At the r2SCAN level, MnHf3Sc3Sb2 (P-62m) shows an energy of formation of -0.55 eV per atom.
At the r²SCAN+U level, Mn2Sm2O7 (Fd-3m) (remark: 4f moments left out) shows a net moment of 0.55 μB per atom.
At the r2SCAN level, non-crystalline Si0.73Y0.27O1.093N0.514 (remark: a learned potential made the glass) shows a theoretical gap with tail states of 3.646 eV.
At the r2SCAN level, the (101) surface of Hf2Co2Ir2GaAl (P-4m2) (ending in half a plane of Co over 2 Hf) shows a work function of 3.54 eV.
According to r²SCAN with HSE06 band edges, an Y vacancy (V_Y) in Y7LaO12 (C2/c) (crystallographic site 4e at (0, 0.72, 0.25), synthesis conditions most favoring the defect) (remark: further charges may be stable) has a formation energy with Fermi level at valence band top (charge -3) of 10.61 eV.
At the r2SCAN level, Ba3Pd7In2 (R-3m) shows a states at the Fermi level of 0.39 per eV per atom.
According to r²SCAN+rVV10, non-crystalline (SiO2)0.658(Al2O3)0.215(P2O5)0.128 (remark: a learned potential made the glass) has a harmonic heat capacity (500 K) of 0.974 J/(g K) and a harmonic heat capacity (600 K) of 1.04 J/(g K).
At the r²SCAN+U level, KCaMoF6 (P-31c) shows a field gradient Vzz (K) of -0.186 ×10²¹ V/m², a field gradient's asymmetry (K) of 0.00, a quadrupole coupling size (K) of 0.271 MHz, a highest NQR line (K) of 0.135 MHz, a field gradient Vzz (Ca) of 2.92 ×10²¹ V/m² and a field gradient's asymmetry (Ca) of 0.00.
At the r²SCAN+U+rVV10 level, CoRh2F11 (Iba2) shows a site moments (Co) of 2.72 μB and a site moments (Rh) of 0.73 μB.
According to r²SCAN + SOC, FePd9Te2 (P4/mmm) has a magnetic anisotropy constant of -0.29 MJ/m³ and a magnetic anisotropy energy of -0.34 meV per magnetic atom.
At the r²SCAN+rVV10 level, UBi2AgS6 (R3) shows an electron mass (in the ab plane) of 7.8 m_e and an electron mass (along c) of 32 m_e.
According to HSE06, ordered Sn0.2Ge0.8Se (C2/m) has a theoretical band gap of 0.00 eV.
At the r2SCAN level, ScTiFeSi2 (C2/m) shows a bulk modulus of 123 GPa.
At the r2SCAN level, chalcopyrite AlCuSe2 shows a mean linear thermal expansion (1000 K) of 9.7 ppm/K and a mean linear thermal expansion (1300 K) of 9.8 ppm/K.
At the r²SCAN+rVV10 level, TlAgCa2Br6 (R3) shows an energy of formation of -1.62 eV per atom.
According to r²SCAN+rVV10, Ba2IBrF2 (P4mm) has a hole mass (in the ab plane) of 1.6 m_e and a hole mass (along c) of 18 m_e.
According to HSE06 + SOC, holes in Bi4As2S3 (P-3m1) has a Seebeck coefficient at 300 K (doping 1e+18 per cm³) of 160 μV/K, a Seebeck coefficient at 300 K (doping 1e+19 per cm³) of 288 μV/K and a Seebeck coefficient at 300 K (doping 1e+20 per cm³) of 116 μV/K.
At the PBEsol level, InMgNO (Pmc21) shows a lowest optical phonon at the zone centre (negative if imaginary) of 77.85 cm⁻¹.
According to PBEsol, HfPdNi2Si4 (Pm) (-1.2% uniaxial strain along [001]) has a theoretical band gap of 0.00 eV.
According to GW (G0W0@r²SCAN), a free-standing 2D crystal of ordered MoS1.5Te0.5 has a theoretical smallest direct gap of 2.267 eV.
According to r²SCAN + SOC, holes in Ba2InO3Cl (P4/nmm) has a Seebeck coefficient at 300 K (doping 1e+18 per cm³) of 553 μV/K, a Seebeck coefficient at 300 K (doping 1e+19 per cm³) of 354 μV/K, a Seebeck coefficient at 300 K (doping 1e+20 per cm³) of 157 μV/K and a Seebeck coefficient at 300 K (doping 1e+21 per cm³) of 28 μV/K.
At the r2SCAN level, Bi_Si at the NiSi(100)/Si(111) interface (sheet concentration of 1.3×10¹⁴ atoms/cm²) (remark: an idealized interface; this method failed its lab check) shows a shift of the electron barrier (doped less clean) of 0.01 eV.
At the r²SCAN+rVV10 level, BiSnAu2 (Pmmn) shows an elastic constant (C11) of 112 GPa, an elastic constant (C12) of 68.1 GPa, an elastic constant (C13) of 85.8 GPa, an elastic constant (C22) of 165 GPa, an elastic constant (C23) of 69.3 GPa and an elastic constant (C33) of 115 GPa.
At the r2SCAN level, Ga3La4 (R-3m) shows an electrons per atom (filled shells, La 5d) of 2.2, a band centre from the Fermi level (filled shells, La 5d) of -1.54 eV, an electrons per atom (filled shells, La 4f) of 0.1, a band centre from the Fermi level (filled shells, La 4f) of -0.92 eV, an electrons per atom (filled shells, Ga 4s) of 1.2 and a band centre from the Fermi level (filled shells, Ga 4s) of -5.84 eV.
According to r2SCAN, AgTa2F11 (Ibam) has an energy above hull of 35 meV/atom, a cohesive energy of 5.18 eV/atom, a density of 5.28 g/cm³ and a formation energy with spin-orbit coupling of -3.143 eV/atom.
According to r2SCAN, Au3Cu4Ni (I4/mmm) has a mean interband ε2 from 800 to 2500 nm of 36.
At the HSE06+D3(BJ) level, YBi3S4Se2 (Pm) shows a bulk modulus of 42 GPa.
At the r²SCAN with HSE06 band edges level, Al on Zn's site in Zn2Si2SbAs3 (C2) (in the growth that favours it most) shows a formation energy with Fermi level at valence band top (charge +1) of 0.01 eV, a formation energy with Fermi level at valence band top (charge 0) of 1.38 eV and a formation energy with Fermi level at valence band top (charge -1) of 2.96 eV.
According to r²SCAN+rVV10, Ac2NdRb3S6 (C2/m) has a nearest neighbours (Nd–S) of 2.89 Å, a nearest neighbours (Ac–S) of 3.00 Å and a nearest neighbours (Rb–S) of 3.35 Å.
At the r²SCAN with HSE06 band edges level, interstitial H (H_i) in ordered Sc0.25Ga0.75N (Cm) shows a transition level above valence band (+1/-1) of 2.74 eV and a transition level below conduction band (+1/-1) of 0.65 eV.
At the r2SCAN level, Sn6Nb6Ca (P6/mmm) shows a plasma frequency of 2.57 eV, a rms Fermi velocity of 3.90 ×10⁵ m/s, a resistivity times mean free path of 31.8 ×10⁻¹⁶ Ω m², a lowest plasma frequency of 1.88 eV, a highest plasma frequency of 2.85 eV and a resistivity times mean free path along best axis of 26.6 ×10⁻¹⁶ Ω m².
At the HSE06 level, a random alloy of MoSe1.267Te0.733 (P63/mmc) shows a theoretical band gap with spin-orbit coupling of 1.32 eV, a theoretical least direct gap of 1.74 eV and a theoretical gap bowing of -0.04 eV.